{"formula": "Li4Bi3", "sg": "Pmmm", "xc": "r2SCAN meta-GGA", "plasma energy (minimum over polarisation directions) [eV]": 1.78, "intermediate principal plasma energy normalized to the largest": 0.63, "α_sol (flat surface) [%]": 26, "−ε′/ε″ (633 nm)": 1.22, "reflectivity at 633 nm [%]": 70}
{"formula": "anti-ThCr2Si2-type La2BiO2", "xc": "r2SCAN meta-GGA", "plasma energy (minimum over polarisation directions) [eV]": 0.17, "intermediate principal plasma energy normalized to the largest": 1, "α_sol (flat surface) [%]": 52, "visible light transmittance of a film 10 nm thick [%]": 92, "−ε′/ε″ (633 nm)": 0.00, "reflectivity at 633 nm [%]": 40}
{"formula": "PtTe5", "sg": "P21/m", "case": "wavelength: 633, thickness: 10", "xc": "r2SCAN meta-GGA", "plasma energy (minimum over polarisation directions) [eV]": 0.88, "intermediate principal plasma energy normalized to the largest": 0.92, "reflectivity at 633 nm [%]": 61, "−ε′/ε″ (633 nm)": 0.38, "lightness L*": 82, "a* (redness/greenness)": 0.00}
{"formula": "YS2", "sg": "P4/nmm", "xc": "r2SCAN meta-GGA", "plasma energy (minimum over polarisation directions) [eV]": 0.16, "intermediate principal plasma energy normalized to the largest": 1, "α_sol (flat surface) [%]": 45, "visible light transmittance of a film 10 nm thick [%]": 86, "−ε′/ε″ (633 nm)": 0.42, "reflectivity at 633 nm [%]": 61}
{"formula": "Pd8SiS", "sg": "P-4", "case": "wavelength: 633, thickness: 10", "xc": "DFT (PBEsol)", "plasma energy (minimum over polarisation directions) [eV]": 2.16, "intermediate principal plasma energy normalized to the largest": 1, "reflectivity at 633 nm [%]": 59, "−ε′/ε″ (633 nm)": 0.35, "lightness L*": 78, "a* (redness/greenness)": 2}
{"formula": "Na3W2O7", "sg": "P42/mnm", "xc": "r²SCAN+rVV10", "plasma energy (minimum over polarisation directions) [eV]": 0.27, "intermediate principal plasma energy normalized to the largest": 1, "α_sol (flat surface) [%]": 65, "visible light transmittance of a film 10 nm thick [%]": 97, "−ε′/ε″ (633 nm)": 0.00, "reflectivity at 633 nm [%]": 6}
{"formula": "LaB6", "sg": "Pm-3m", "xc": "r2SCAN meta-GGA", "plasma energy (minimum over polarisation directions) [eV]": 5.54, "intermediate principal plasma energy normalized to the largest": 1, "α_sol (flat surface) [%]": 45, "visible light transmittance of a film 200 nm thick [%]": 5, "−ε′/ε″ (555 nm)": 0.00, "reflectivity at 555 nm [%]": 24}
{"formula": "SnW3O9", "sg": "P6/mmm", "xc": "r2SCAN meta-GGA", "plasma energy (minimum over polarisation directions) [eV]": 2.87, "intermediate principal plasma energy normalized to the largest": 0.46, "α_sol (flat surface) [%]": 54, "−ε′/ε″ (555 nm)": 0.00, "reflectivity at 555 nm [%]": 38}
{"formula": "Li3CaHf12N16", "sg": "Im-3m", "xc": "r2SCAN meta-GGA", "plasma energy (minimum over polarisation directions) [eV]": 5.52, "intermediate principal plasma energy normalized to the largest": 1, "α_sol (flat surface) [%]": 43, "visible light transmittance of a film 10 nm thick [%]": 84, "−ε′/ε″ (633 nm)": 0.00, "reflectivity at 633 nm [%]": 13}
{"formula": "Na6Zn5Mo11N22", "sg": "P3m1", "xc": "r²SCAN+rVV10", "plasma energy (minimum over polarisation directions) [eV]": 0.01, "intermediate principal plasma energy normalized to the largest": 1, "α_sol (flat surface) [%]": 67, "visible light transmittance of a film 10 nm thick [%]": 48, "−ε′/ε″ (633 nm)": 0.00, "reflectivity at 633 nm [%]": 31}
{"formula": "Ba2V2O5", "sg": "P4/mmm", "xc": "r2SCAN meta-GGA", "plasma energy (minimum over polarisation directions) [eV]": 1.33, "intermediate principal plasma energy normalized to the largest": 1, "α_sol (flat surface) [%]": 65, "visible light transmittance of a film 10 nm thick [%]": 76, "−ε′/ε″ (633 nm)": 0.00, "reflectivity at 633 nm [%]": 18}
{"formula": "Zr2TiS3Cl3", "sg": "Pmmn", "xc": "r²SCAN+rVV10", "plasma energy (minimum over polarisation directions) [eV]": 0.07, "intermediate principal plasma energy normalized to the largest": 0.10, "α_sol (flat surface) [%]": 67, "visible light transmittance of a film 10 nm thick [%]": 78, "−ε′/ε″ (633 nm)": 0.00, "reflectivity at 633 nm [%]": 18}